With r²SCAN+rVV10, we obtain for In33As28S7 in R3 a density of 5.30 g cm⁻³, a decomposition energy (negative if stable) of 22 meV atom⁻¹, a cohesive energy Ec of 3.27 eV atom⁻¹ and a DOS at EF of 0.08 per eV per atom. With vdW-DF-cx, we obtain for Ta2ReAu2 in I4/mmm a density of 18.91 g cm⁻³, a decomposition energy (negative if stable) of 63 meV atom⁻¹ and a DOS at EF of 0.34 per eV per atom. With optB86b-vdW, we obtain for NOBr in P21/c a density of 3.01 g cm⁻³ and a decomposition energy (negative if stable) of 169 meV atom⁻¹. Calculations on melt-quenched amorphous Al25.2P5.2Si4.1B2.6O62.9 with r²SCAN+rVV10 (remark: a learned potential made the glass) yield a density of 2.78 g cm⁻³. With HSE06+D3, we obtain for C4H15B11Br6Ge in P-1 a density of 2.402 g cm⁻³, a mean distance to the closest neighbouring atom of 1.385 angstrom, a lattice constant a of 7.677 angstrom, a lattice parameter b of 10.69 angstrom, a cell length c of 12.98 angstrom and an avg. NN distance at the Ge site (3 neighbors) of 1.920 angstrom. Calculations on Zr2CuGa3 in R-3m with DFT-r2SCAN yield a density of 7.678 g cm⁻³, a mean distance to the closest neighbouring atom of 2.708 angstrom, a lattice constant a of 5.239 angstrom, a cell length c of 12.42 angstrom and an avg. NN distance at the Cu site (6 neighbors) of 2.564 angstrom. Calculations on In5S8 in F-43m with DFT-r2SCAN yield a density of 4.44 g cm⁻³. Calculations on Co2Si3 in Pcca with DFT-r2SCAN yield a density of 5.73 g cm⁻³, a cohesive energy Ec of 4.88 eV atom⁻¹ and a DOS at EF of 0.443 per eV per atom. Calculations on SrZrSi in Pmmn with DFT-r2SCAN yield a density of 4.03 g cm⁻³, a decomposition energy (negative if stable) of 56 meV atom⁻¹, a cohesive energy Ec of 4.66 eV atom⁻¹ and a DOS at EF of 0.25 per eV per atom. With rev-vdW-DF2, we obtain for ErAsTe in Pnma a density of 8.38 g cm⁻³ and a decomposition energy (negative if stable) of -73 meV atom⁻¹. Calculations on Ba2Sc5In3O2 in I4/mmm with DFT-r2SCAN yield a density of 5.10 g cm⁻³, a decomposition energy (negative if stable) of 24 meV atom⁻¹, a cohesive energy Ec of 4.50 eV atom⁻¹ and a DOS at EF of 0.10 per eV per atom. Calculations on Ba2AlNbO6 in Fm-3m with DFT-r2SCAN yield a density of 6.42 g cm⁻³ and a cohesive energy Ec of 6.34 eV atom⁻¹. With r²SCAN+rVV10, we obtain for melt-quenched amorphous Ca16.6Al15.3Si9.5O58.6 (remark: a learned potential made the glass) a density of 2.91 g cm⁻³. With r²SCAN+rVV10, we obtain for Bi in Pmmn a density of 9.99 g cm⁻³. As measured, Bi (native bismuth, R-3m) has a density of 9.8 g/cm³. Calculations on melt-quenched amorphous Ti16.7Ta14.2O69 with r²SCAN+rVV10 (remark: a learned potential made the glass) yield a density of 5.966 g cm⁻³, a Young's modulus (Y) of 106.619 GPa, an average number of nearest neighbors per cation of 5.601, an average bond length of 1.948 angstrom and a ΔE_form of -3.151 eV atom⁻¹. Calculations on amorphous titanium-tungsten-cobalt-molybdenum (61 at.% Ti, 18 at.% W, 15 at.% Co and 6 at.% Mo) with DFT-r2SCAN (remark: a learned potential made the glass; some cells are partly ordered) yield a density of 8.11 g cm⁻³.